Simulation summary

crystal & functional & remark & result \\
\hline
Pm-3m RbAu(110) on Fm-3m KI(110) & r2SCAN+rVV10 & - & work of separation 0.36 J/m²; shortest distance across 3.35 Å; interface dipole -0.49 eV \\
Co$_{2}$FeSi (111)/CdCl$_{2}$ (0001) interface & r2SCAN+rVV10 & this method failed a lab check: work of separation & work of separation 0.606 J/m² \\
FeP$_{2}$ (010)/TiS$_{3}$ (001) interface & r2SCAN+rVV10 & - & work of separation 0.27 J/m²; shortest distance across 2.18 Å; interface dipole 0.19 eV \\
NbC (100)/AlInP$_{2}$ (112) [zincblende (110)] interface & r2SCAN+rVV10 & this method failed a lab check: work of separation & work of separation 0.89 J/m² \\
CaI$_{2}$ (0001)/Al$_{4}$C$_{3}$ (0001) interface & r2SCAN+rVV10 & - & work of separation 0.244 J/m²; shortest distance across 3.66 Å; interface dipole -0.160 eV \\
RbSmO$_{2}$ (0001)/cubic ZrO$_{2}$ (111) interface & r2SCAN+rVV10 & - & work of separation 0.262 J/m²; shortest distance across 3.32 Å; interface dipole -1.55 eV \\
RuP$_{2}$ (010)/ZnO (11$\bar{2}$0) interface & r2SCAN+rVV10 & - & work of separation 1.70 J/m²; shortest distance across 1.60 Å; interface dipole 0.577 eV \\
δ-NbN (100)/YF$_{3}$ (010) interface & r2SCAN+rVV10 & this method failed a lab check: work of separation & work of separation 0.53 J/m² \\
Cmcm NiB(010) on P42/mnm ZnSb2O6(100) & r2SCAN+rVV10 & this method failed a lab check: work of separation & work of separation 1.28 J/m² \\
Im-3m Li(100) on Pm-3m TiRe(100) & r2SCAN+rVV10 & - & work of separation 2.73 J/m²; shortest distance across 2.63 Å; contact potential -1.65 eV \\
Pnma MoO3(100) on Fm-3m Rb2SnCl6(111) & r2SCAN+rVV10 & - & work of separation 0.16 J/m²; shortest distance across 2.99 Å; interface dipole 0.07 eV \\
Fm-3m PbF2(111) on P63mc CdSe(10-10) & r2SCAN+rVV10 & - & work of separation 0.630 J/m²; shortest distance across 2.22 Å; interface dipole -0.529 eV \\